crystal; space group; case; theory; cleaving energy [J m-2]
MoSeTe; R3m; 2D slab, 3 layers; PBE+D3(BJ); 0.66
MoOS; P4/nmm; sheet, 1 layer; PBE+D3(BJ); 0.57
Sb2SeTe2; R3m; 2D slab, 1 layer; PBE+D3(BJ); 0.48
CdPSe3; R-3; 2D slab, 2 layers; PET-OMat-S+D3(BJ) (machine-learned potential); 0.32
beta-gallium(II) sulfide; P6_3/mmc; 2D slab, 4 layers; PET-OMat-S+D3(BJ) (machine-learned potential); 0.30
tetradymite-type Bi2Se2Te; -; 2D slab, 2 layers; PET-OMat-S+D3(BJ) (machine-learned potential); 0.35
HfZr2SnSe8; C2/m; 2D slab, 1 layer; r2SCAN+rVV10; 0.28
alpha-GeSe; Pnma; sheet, 4 layers; DFT-LDA; 0.47
SbGaSe2Te; R3m; 2D slab, 1 layer; PBE+D4; 0.47
2H-tantalum disulfide; -; 2D slab, 3 layers; PBE+D3(BJ); 0.59
ordered Hf0.8Ti0.2Se2; C2/m; 2D slab, 2 layers; PET-MAD-S 1.6+D3(BJ) (machine-learned potential); 0.37